With r²SCAN, we obtain for BaCaZr2O6 (Imm2) a conventional cell volume of 279.6 Å³ and a number of atoms in the cell of 20.

With GGA-PBEsol, we obtain for ZnRbP (P-6m2) a conventional cell volume (3 atoms) of 76.05 Å³ and a volume per atom of 25.35 Å³.

Calculations on BiAuO2 (P4mm) with PBE+D3(BJ) yield a conventional cell volume of 62.06 Å³ and a number of formula units Z of 1.

With DFT-LDA, we obtain for ScAlN2 (C2/m) a conventional cell volume of 154.0 Å³ and a number of atoms in the cell of 16.

With r²SCAN+rVV10, we obtain for MoPt2S4Se2 (P-6m2) a conventional cell volume of 182.1 Å³ and a number of formula units Z of 1.

With r²SCAN+rVV10, we obtain for fcc Cu a conventional cell volume of 45.38 Å³ and a number of atoms in the cell of 4.

With MS2, we obtain for AgSb2 (P-3m1) a conventional cell volume of 72.91 Å³, a number of formula units Z of 1 and a volume per atom of 24.30 Å³.

With rev-vdW-DF2, we obtain for Hf2ZrSe6 (P-31m) a conventional cell volume (Z = 1) of 224.5 Å³ and a volume per atom of 24.94 Å³.